(011)-oriented Sb2Sc3Te surface (No. 71), outermost layer a half-occupied layer of Te, subsurface Sc by r2SCAN+rVV10 => surface energy γ 0.97 J/m²
scandium(III) sulfide (Sc2S3) (No. 12), (001)-oriented surface by r2SCAN+rVV10 => surface energy γ 0.87 J/m²
CrWF6 (R32), (10-11) surface by r2SCAN+U => surface energy γ 0.99 J/m²
(001)-oriented GeLa4Se3 surface (No. 139) by DFT (PBEsol) => surface energy γ 0.64 J/m²
(11-1)-oriented Cs2Se4Si surface (No. 12) by r2SCAN+rVV10 => surface energy γ 0.21 J/m²
(013)-oriented B6Nb5Ni2Re surface (No. 38), no spin by r2SCAN meta-GGA => surface energy γ 2.96 J/m²
(001)-oriented Li6Nb2O7 surface (No. 2), outermost layer Li, subsurface O by r2SCAN meta-GGA (remark: The ionisation energy lies outside the usual range, so it may be wrong) => surface energy γ 0.63 J/m²
(010)-oriented AsTe3Y4 surface (No. 65) by r2SCAN+rVV10 => surface energy γ 0.66 J/m²
(100)-oriented Ba5P4 surface (No. 64), outermost layer P, subsurface 2 Ba by r2SCAN+rVV10 => surface energy γ 0.78 J/m²
(021)-oriented AlGeO5Y surface (No. 55) by r2SCAN meta-GGA => surface energy γ 1.56 J/m²
(10-13)-oriented Nb5Ti surface (No. 164) by r2SCAN+rVV10 => surface energy γ 2.54 J/m²
(001)-oriented ClCrI2 surface (No. 12) by r2SCAN+rVV10 => surface energy γ 0.10 J/m²